DFT results

| Formula | Space group | System | Method | Remark | Result |
|---|---|---|---|---|---|
| monoclinic Lu2Zr2O7 | C2/m, #12 | electrons in the conduction band | r²SCAN+SOC | - | Seebeck coefficient at 900 K (doping 1e+18 per cm³) -550 μV/K; Seebeck coefficient at 900 K (doping 1e+19 per cm³) -353 μV/K; Seebeck coefficient at 900 K (doping 1e+20 per cm³) -169 μV/K; Seebeck coefficient at 900 K (doping 1e+21 per cm³) -63 μV/K |
| monoclinic Ta2PdS6 | C2/m, #12 | Ta_Pd, in the growth that favours it most | r²SCAN+rVV10 with HSE06 band edges | further charges may be stable | formation energy with Fermi level at valence band top (charge +1) 2.00 eV; formation energy with Fermi level at valence band top (charge 0) 2.29 eV |
| orthorhombic Na3CrO4 | Pmn21, #31 | He_i | r²SCAN | - | change of the cell's net moment with one He atom added 0.00 μB |
| RuCu2Ti | F-43m | - | HSE | - | volume 13.3 Å³ per atom |
| Fm-3m CsH(110)/Pca21 Bi2MoO6(100) junction | - | - | r²SCAN+rVV10 | - | work of separation 0.81 J/m²; shortest distance across 1.82 Å; interface dipole -1.33 eV |
| orthorhombic Ag5Pd5Sn2 | Pmmm, #47 | 1 + 1 superlattice | rMS-RPBEl | doubtful | refractive index at 589 nm 1.889 |
| CoTi5N6 | C2/m | - | r²SCAN | - | plasma frequency 2.29 eV; rms Fermi velocity 2.33 ×10⁵ m/s; resistivity times mean free path 23.8 ×10⁻¹⁶ Ω m²; lowest plasma frequency 1.26 eV; highest plasma frequency 3.07 eV; resistivity times mean free path along best axis 14.4 ×10⁻¹⁶ Ω m² |
| orthorhombic triiron boride | - | neutral v_B, B-rich | r²SCAN | - | unrelaxed formation energy 1.98 eV; change of net moment 0.8 μB |
| monoclinic MgHgSeTe | Cm, #8 | on the lattice of MnHgSeTe | r²SCAN | - | highest zone-centre vibration of the computed cell 297.6 cm⁻¹ |
| orthorhombic Cs5SbS4F2 | Amm2, #38 | - | r²SCAN+rVV10 | - | electrons per atom (filled shells, Cs 5p) 6.0; band centre from the valence band top (filled shells, Cs 5p) -7.36 eV; electrons per atom (filled shells, Sb 5s) 1.3; band centre from the valence band top (filled shells, Sb 5s) -10.07 eV; electrons per atom (filled shells, Sb 5p) 2.5; band centre from the valence band top (filled shells, Sb 5p) -5.23 eV |
| orthorhombic Zn2SnSiN4 | Pmn21, #31 | v_Sn | r²SCAN with HSE06 band edges | - | zero phonon line (hole capture at charge +1) 1.52 eV; relaxation energy (hole capture at charge +1) 0.58 eV; mean phonon energy (hole capture at charge +1) 77 meV; lower bound on the Huang Rhys factor (hole capture at charge +1) 7.6; classical barrier to nonradiative capture (hole capture at charge +1) 0.38 eV; emission peak if radiative (hole capture at charge +1) 0.94 eV |
| Ba3CdRuO6 | R-3c | - | HSE | - | computed band gap 1.77 eV |
| triclinic C22H28Cd3N2O14P2 | P-1, #2 | - | r²SCAN+rVV10 | - | bulk modulus 31 GPa |
| tetragonal LiIrSb | P4/nmm, #129 | - | r²SCAN | - | interband ε2 (0.5 eV) 16; interband ε2 (0.75 eV) 3.7; interband ε2 (1 eV) 4.4; interband ε2 (1.25 eV) 8.6; interband ε2 (1.5 eV) 11; interband ε2 (2 eV) 18 |
| tetragonal VAu6Li | P4/mmm, #123 | - | GGA-PBEsol | - | formation energy -0.12 eV per atom |
| tetragonal YPd5Al4 | P4/mmm, #123 | +1.5% uniaxial strain along [100] | HISS | - | volume 15.4 Å³ per atom |
| Mn(BF4)2 | C2/m | - | r²SCAN+U+rVV10 shifted to the HSE06 gap | - | onset of direct absorption at 1 per μm 9.21 eV; computed onset above band gap 1.94 eV; onset of direct absorption at 10 per μm 9.97 eV; direct absorption at 589 nm 0.00 per μm; efficiency of an ideal solar cell 0.5 μm thick by direct absorption 0.0 % |
| monoclinic Ba2P7Cl | P21/m, #11 | (100)-oriented surface, outermost layer Cl, subsurface Ba and 2 P, from the bulk band edges | HSE | - | surface ionization energy 5.12 eV |
| monoclinic LuAsP4 | P21/m, #11 | - | r²SCAN shifted to the HSE06 gap | - | computed onset above band gap 0.44 eV; onset of direct absorption at 10 per μm 2.15 eV; direct absorption at 589 nm 8.5 per μm; efficiency of an ideal solar cell 0.5 μm thick by direct absorption 17.5 % |
| monoclinic C3H2KN5O5 | P21/c, #14 | - | r²SCAN+rVV10 | - | electron effective mass 41.00 electron masses |
| monoclinic RhPd2Pt8 | C2/m, #12 | - | r²SCAN | - | resistivity times mean free path along worst axis 7.48 ×10⁻¹⁶ Ω m²; spin polarisation of current 6 % |
| hexagonal LiHoGe | P-62m, #189 | - | r²SCAN | - | rms displacement at 298 K (Li, c) 0.105 Å; rms displacement at 298 K (Li, perpendicular to c) 0.112 Å; rms displacement at 298 K (Ho, c) 0.079 Å; rms displacement at 298 K (Ho, perpendicular to c) 0.083 Å; rms displacement at 298 K (Ge, c) 0.074 Å; rms displacement at 298 K (Ge, perpendicular to c) 0.085 Å |
| tetragonal Ca4YSe5 | I4/m, #87 | (110)-oriented surface, 13.0 Å film | GGA-PBEsol | - | work function 2.32 eV |
| orthorhombic Ca2MgPd2 | Immm, #71 | - | r²SCAN | - | volume 22.6 Å³ per atom |
| monoclinic La8PdAl2 | C2/m, #12 | - | r²SCAN | - | states at the Fermi level per eV per atom of its element (La 5d) 0.84; states at the Fermi level per eV per atom of its element (La 4f) 0.10; states at the Fermi level per eV per atom of its element (Pd 4d) 0.20; states at the Fermi level per eV per atom of its element (Al 3p) 0.26 |
| amorphous Ca0.9Hf0.1O1.1 on 4H-SiC | - | - | dielectric-dependent PBE0 | a learned potential made the glass | computed insulator gap 4.915 eV |
| triclinic Tl2B4O7 | P-1, #2 | - | r²SCAN | - | electrons per atom (filled shells, O 2p) 4.9; band centre from the valence band top (filled shells, O 2p) -3.59 eV |
| rhombohedral Ba2LuBiO6 | R-3, #148 | - | HSE | - | computed band gap 3.38 eV |
| orthorhombic Ga3Al13 | Amm2, #38 | - | r²SCAN | - | mean Bader basin volume (Ga) 19.6 Å³; mean Bader basin volume (Al) 15.3 Å³ |
| 1T-HfS2 | P-3m1 | +0.75% biaxial strain in the (0001) plane | HSE06+D3(BJ) | - | computed smallest direct gap 2.810 eV |
| tetragonal Ir2FeGa | I4/mmm, #139 | - | r²SCAN | - | field gradient Vzz (Fe) -1.34 ×10²¹ V/m²; field gradient's asymmetry (Fe) 0.00; field gradient Vzz (Ga) -0.26 ×10²¹ V/m²; field gradient's asymmetry (Ga) 0.00; quadrupole coupling size (Ga) 1.09 MHz; highest NQR line (Ga) 0.546 MHz |
| orthorhombic Ir2PdZn3 | Cmmm, #65 | - | SevenNet-0 (machine-learned potential) | without LO-TO splitting | highest zone-center phonon 204 cm⁻¹ |